DFT results

With DFT-r2SCAN, we obtain for scandium aluminum oxide (Sc$_3$AlO$_6$) (Cmc2$_1$) an energy above hull of 73 meV/atom, a cohesive energy of 6.92 eV/atom and a density of 3.94 g/cm³.

With r2SCAN+U, we obtain for CaFeAmO4 (Cmc21) an energy above hull of 76 meV/atom, a density of 7.46 g/cm³ and a formation energy with spin-orbit coupling of -2.714 eV/atom.

With r2SCAN+rVV10, we obtain for C8H6Br2Cu2N4 (P21/c) an energy above hull of 294 meV/atom, a cohesive energy of 4.80 eV/atom and a density of 2.74 g/cm³.

Calculations on sodium calcium bromide (Na$_2$Ca$_3$Br$_8$) (C2/m) with r2SCAN+rVV10 yield an energy above hull of 19 meV/atom, a cohesive energy of 3.72 eV/atom and a density of 3.28 g/cm³.

Calculations on strontium copper nitride (Sr$_6$Cu$_3$N$_5$) (P4$_2$mc) with DFT-r2SCAN yield an energy above hull of 0.0 meV/atom, a cohesive energy of 3.93 eV/atom and a density of 4.79 g/cm³.

With DFT-r2SCAN, we obtain for K$_2$Te$_2$O$_5$ (potassium ditellurite) (P2$_1$/c) an energy above hull of 0.0 meV/atom, a cohesive energy of 3.76 eV/atom, a density of 4.24 g/cm³ and a formation energy with spin-orbit coupling of -1.475 eV/atom.

Calculations on strontium rhenium sulfide (Sr$_2$Re$_6$S$_{11}$) (R$\bar{3}$c) with DFT-r2SCAN yield an energy above hull of 0.0 meV/atom, a cohesive energy of 5.30 eV/atom, a density of 7.17 g/cm³ and a formation energy with spin-orbit coupling of -0.991 eV/atom.

With r2SCAN+rVV10, we obtain for potassium indium tin chloride (KIn$_2$Sn$_2$Cl$_7$) (Imm2) an energy above hull of 114 meV/atom, a cohesive energy of 3.12 eV/atom, a density of 3.22 g/cm³ and a formation energy with spin-orbit coupling of -1.252 eV/atom.